DFT results

## HfMo2Se8 (P-3m1)
rVV10 results
cell volume V: 319.2 Å³
number of formula units Z: 1

## CdCl2H2O2Zn (P3m1)
MACE-MPA-0+D3(BJ) (machine-learned potential) results
cell volume V: 110.0 Å³
number of atoms in the cell: 8
volume per atom: 13.75 Å³

## AgCd2LuTe4 (I-42m)
r2SCAN+rVV10 results
cell volume V (Z = 2): 561.4 Å³

## GeHf3O8 (C2/m)
MACE-MPA-0+D3(BJ) (machine-learned potential) results
cell volume V (Z = 2): 282.4 Å³

## L21 Cu2InLu
DFT-r2SCAN results
cell volume V (16 atoms): 273.6 Å³

## Hg4Mg2S3Se3 (P1)
HISS+SOC results
cell volume V (Z = 1): 310.5 Å³

## CdS2Zn (P-4m2)
DFT (LDA) results
cell volume V: 84.83 Å³
number of formula units Z: 1

## zinc-blende aluminum antimonide
DFT-PBE results
cell volume V: 241.3 Å³
number of formula units Z: 4
volume per atom: 30.16 Å³

## RhSeBr (P21/m)
r2SCAN+rVV10 results
cell volume V: 135.0 Å³
number of formula units Z: 2
volume per atom: 22.50 Å³

## Si4Ta2TiZr (Pmmm)
PET-OMat-S (machine-learned potential) results
cell volume V (8 atoms): 129.2 Å³
volume per atom: 16.15 Å³

## cubic perovskite F3HgRb
DFT-r2SCAN results
cell volume V: 93.55 Å³
number of formula units Z: 1

## zinc-blende gallium phosphide
HSEsol results
cell volume V: 159.5 Å³
number of formula units Z: 4
volume per atom: 19.94 Å³

## O4PbZr (I4_1/a)
DFT-PBEsol results
cell volume V (24 atoms): 289.3 Å³

## L12 Pd3Sc (Pm-3m)
MACE-MPA-0 (machine-learned potential) results
cell volume V: 65.64 Å³
number of formula units Z: 1

## NbSi4Ti (Amm2)
DFT-r2SCAN results
cell volume V: 174.2 Å³
number of atoms in the cell: 12

## Cu2ZnZr (Fm-3m)
PET-MAD-S 1.6 (machine-learned potential) results
cell volume V: 233.6 Å³
number of formula units Z: 4

## Ir3Ge (I4/mcm)
r2SCAN+SOC results
cell volume V: 228.6 Å³
number of formula units Z: 4

## Cl8N4Re3W (C2)
r2SCAN+U+rVV10 results
cell volume V: 623.7 Å³
number of atoms in the cell: 32

## BaN (C2/m)
r2SCAN+D3 results
cell volume V: 385.4 Å³
number of atoms in the cell: 16

## Ta2V4W3 (P-3m1)
AM05 results
cell volume V (9 atoms): 132.6 Å³

## Zr4TaNbW2C8 (P-1)
DFT-PBEsol results
cell volume V: 184.4 Å³
number of formula units Z: 1

## Ti2TaNbC4 (P2/m)
PET-OMat-S (machine-learned potential) results
cell volume V: 86.25 Å³
number of formula units Z: 1
volume per atom: 10.78 Å³

## CDy3Hg (Pm-3m)
r2SCAN+rVV10 results
cell volume V (Z = 1): 114.7 Å³
volume per atom: 22.94 Å³

## ZrTiPd (P4/nmm)
optPBE-vdW results
cell volume V: 109.7 Å³
number of formula units Z: 2

## Ge2Sc5Sn2 (Cmce)
DFT-r2SCAN results
cell volume V: 792.0 Å³
number of atoms in the cell: 36

## Sr3Ga3TaSi2O14 (P321)
DFT-r2SCAN results
cell volume V (Z = 1): 303.4 Å³

## Co7Ge6Hf4 (Im-3m)
TPSS results
cell volume V (34 atoms): 468.1 Å³
volume per atom: 13.77 Å³

## As3Ga2In (Cm)
DFT-PBE results
cell volume V: 618.3 Å³
number of formula units Z: 4
volume per atom: 25.76 Å³

## fcc rhenium
DFT-r2SCAN results
cell volume V (4 atoms): 59.03 Å³
volume per atom: 14.76 Å³

## GeTi3Zn2 (P4/mmm)
SOGGA results
cell volume V: 88.99 Å³
number of formula units Z: 1

## cadmium sulfate (CdSO4) (Cmcm)
DFT-PBEsol results
cell volume V: 316.5 Å³
number of formula units Z: 4

## AgS2Y (R-3m)
r2SCAN+rVV10 results
cell volume V (hexagonal axes, 12 atoms): 253.2 Å³